Calculated properties

r²SCAN+SOC run on CsGaS2-mC16 finished: unit cell volume (Z = 4) = 505.1 Å³
r²SCAN run on triclinic Si3CO8 (No. 1) finished: cell volume V = 167.7 Å³, number of atoms in the cell = 12
LDA run on orthorhombic TiRh2 (No. 65) finished: unit cell volume = 164.3 Å³, number of formula units Z = 4
GGA-PBEsol run on orthorhombic Na2PbCl4 (No. 65) finished: unit cell volume (Z = 2) = 379.5 Å³